DFT results

At the LDA level, SnCO4 (space group P4/nbm, no. 125) shows a conventional cell volume (Z = 2) of 99.76 Å³ and a volume per atom of 8.314 Å³.

According to GGA-PBEsol, Ti3FeCoIr (space group I4/mmm, no. 139) has a unit-cell volume (24 atoms) of 321.1 Å³ and a volume per atom of 13.38 Å³.

At the r²SCAN level, Pb4S3Se (space group C2/m) shows a unit-cell volume of 437.4 Å³ and a number of atoms in the cell of 16.

At the GGA-PBEsol level, InP shows a unit cell volume of 202.6 Å³ and a number of formula units Z of 4.

According to GGA-PBEsol, Ruddlesden-Popper Sr2ZrO4 (space group I4/mmm, no. 139) has a volume of the unit cell of 213.2 Å³ and a number of atoms in the cell of 14.

According to r²SCAN, NiAs2O6 (space group P-31m, no. 162) has a cell volume (9 atoms) of 87.39 Å³.

At the r²SCAN level, TiWP2 (space group Imm2, no. 44) shows a cell volume of 117.7 Å³ and a number of atoms in the cell of 8.

According to r2SCANh, Rb2Lu4Cu4S9 (space group C2/m, no. 12) has a cell volume (38 atoms) of 795.7 Å³ and a volume per atom of 20.94 Å³.

According to r²SCAN, Sm3Cu4Ge4 (space group Immm, no. 71) has a unit cell volume of 400.6 Å³ and a number of atoms in the cell of 22.

According to LDA, delta-SnAu has a cell volume V of 88.86 Å³ and a number of formula units Z of 2.

According to r²SCAN, Hf2ZrB6 (space group P6/mmm) has a unit cell volume of 90.09 Å³, a number of formula units Z of 1 and a volume per atom of 10.01 Å³.

At the rev-vdW-DF2 level, RbInBiH (space group P3m1) shows a volume of the unit cell (Z = 1) of 123.6 Å³.